Formula; Space group; System; Theory; Remark; Result; observed
K1 Na1 Nd1 O5 Ta1; P4/nmm, no. 129; substitutional manganese on the tantalum site; r2SCAN with HSE06 band edges; further charges may be stable; "N_unpaired (q = +1) 1; N_unpaired (q = 0) 2; N_unpaired (q = -1) 3; N_unpaired (q = -2) 4"; -
N11 Si6 Sm3; P4bm, no. 100; -; r2SCAN; without LO-TO splitting; highest Γ-point phonon frequency 1181 cm-1; -
N3 V1 W2; R32, no. 155; -; PBEsol; -; "lowest zone-centre optic mode frequency (negative when imaginary) 195.1 cm-1; basal-plane resistivity due to electron-phonon scattering at room temperature 15.55 μΩ·cm; e-ph resistivity at room temperature (I ∥ c) 12.12 μΩ·cm; electron-phonon interaction constant lambda 0.606; 300 K electron mean free path 4.965 nm"; -
Cd2 Cs1 Rb1 Sb2; P-3m1, no. 164; -; r2SCAN+rVV10; -; calculated smallest direct gap including spin–orbit coupling (SOC) 0.29 eV; -
V4Cr3Pt; P4/mmm; -; r2SCAN; -; incompressibility 147 GPa; -
Na2GdTbO4; I-4m2; -; r2SCAN shifted to the HSE06 gap; 4f levels left out; "direct-transition absorption onset at α = 1 × 10⁴ cm⁻¹ 5.60 eV; calculated absorption onset relative to the band gap 0.08 eV; direct-transition absorption onset at α = 10 × 10⁴ cm⁻¹ 6.18 eV; α_dir(589 nm) 0.00 per μm; ideal solar cell efficiency η (thickness L = 0.5 μm, direct absorption) 0.0 %"; -
Al5 Ga1 N4 P2; P3m1, no. 156; neutral nitrogen vacancy (site 1 of 4), 36-site supercell; r2SCAN; doubtful; "total magnetization of the cell 0.391 Bohr magnetons; highest spin moment of any atom 0.018 Bohr magnetons"; -
Ag3 Ge1 S4; I-42m, no. 121; -; r2SCAN; -; density of states at the Fermi energy 0.95 per eV per atom; -
ZnInGaO4; Cmcm; -; r2SCAN shifted to the HSE06 gap; -; "refractive index extrapolated to infinite wavelength 1.92; electronic contribution to the dielectric constant 3.70; real refractive index (589 nm) 1.97; optical birefringence (λ → ∞) 0.044; birefringence at a wavelength of 589 nm 0.032; reciprocal dispersive power 21"; ZnInGaO4 (phase not stated): electronic permittivity 3.6
LuHf2B2N2; R-3m; -; optB86b-vdW; -; "density ρ 12.24 g/cc; E_hull (compound itself excluded from the hull) 36 meV atom⁻¹; density of states at the Fermi level 0.14 per eV per atom"; -
Hf1 Mg1 O5 Si1; C2/c, no. 15; -; SevenNet-0+D3(BJ) (machine-learned potential); -; lowest zone-centre optic mode frequency (negative when imaginary) -157.2 cm-1; -
O6 Sc2 Ti1 V1; R3, no. 146; 300 K; r2SCAN+U; -; "Λ_median of heat-carrying phonons 62 nm; median phonon group velocity (heat-carrying modes) 4.3 km/s; median heat-carrier lifetime 12 ps"; -
H1 Ta1 Te2; R3m, no. 160; -; HSE06+D3; -; calculated energy band gap 1.80 eV; -
Cu4 Ge2 Zr3; P-62m, no. 189; -; r2SCAN; -; "optical reflectivity R at 450 nm 50 %; optical reflectivity R at 550 nm 50 %; optical reflectivity R at 633 nm 52 %; optical reflectivity R at 650 nm 52 %"; -
a-Hf19.7Ti10.3Si3.3O66.7; -; -; r2SCAN+rVV10; a learned potential made the glass; "average Hf Born effective charge Z* 5.11 e; average O Born effective charge Z* -2.43 e; average Si Born effective charge Z* 3.71 e; average Ti Born effective charge Z* 4.78 e"; -
Al2 Ca1 Zn4; I4/mmm, no. 139; -; r2SCAN; -; "volume-normalized absorption cross section of a small nanosphere in water (400–700 nm) 8.3 μm²/μm³; volume-normalized absorption cross section of a small nanosphere in water (700–1350 nm) 2.7 μm²/μm³"; -
Bi2SiN2O2; P-3m1; -; PBEsol; -; "C44 -3.96 GPa; median photon energy of the optical transitions 4.174 eV"; -
Cr1 I6 Rb1 V1; P312, no. 149; -; r2SCAN+U+rVV10; -; "size of the spin moment per chromium atom with spin-orbit interaction included 3.25 Bohr magnetons; size of the spin moment per vanadium atom with spin-orbit interaction included 2.66 Bohr magnetons; total ms (with SOC) 6.02 μB per formula unit"; -
YHf2B6; P6/mmm; -; LDA; doubtful: it includes the strain energy of another functional's geometry; E_form -1.00 eV atom⁻¹; -
brownmillerite Sr2MnGaO5; -; 600 K; r2SCAN+U; -; "a-axis lattice thermal conductivity 1.8 W/(m·K); κL,b 2.1 W/(m·K); c-axis phonon thermal conductivity kph 2.4 W/(m·K)"; -
Cr1 In2 Mn1 O6; P1, no. 1; -; r2SCAN+U; -; "Cr quadrupolar coupling constant CQ (absolute value) 10.9 MHz; frequency of the uppermost Cr NQR line 5.47 MHz"; -
normal spinel Mg2TiO4(100) surface; -; terminated by a half layer of Mg2O4, with Ti beneath, from the bulk band edges; r2SCAN; -; CBM depth below vacuum 4.23 eV; -
Pt2 S1 Se3; Cm, no. 8; at 2 GPa; rVV10; -; lowest zone-centre optic mode frequency (negative when imaginary) 88.68 cm-1; -
Fe2 La1 O12 Sr3 Ta2; P1, no. 1; -; r2SCAN+U; -; "La-site Vzz -10.3 ×10²¹ V/m²; lanthanum electric field gradient (EFG) asymmetry parameter 0.73; La quadrupolar coupling constant CQ (absolute value) 51.4 MHz; frequency of the uppermost La NQR line 10.4 MHz"; -